Calculated properties

Au3InBi2 intermetallic [P3m1]
functional: r2SCAN with spin-orbit coupling
r2SCAN mean spin splitting at E_F: 166 meV

NbPt2Sn2 intermetallic [R3m]
functional: r2SCAN with spin-orbit coupling
r2SCAN mean spin splitting at E_F: 127 meV

MgIr3 intermetallic [Imm2]
functional: r2SCAN with spin-orbit coupling
r2SCAN mean spin splitting at E_F: 136 meV

S1 Ta1 Te1 [R3m]
functional: r2SCAN with spin-orbit coupling
r2SCAN mean spin splitting at E_F: 234 meV

InTa2Se4 [Imm2]
functional: r2SCAN with spin-orbit coupling
r2SCAN mean spin splitting at E_F: 159 meV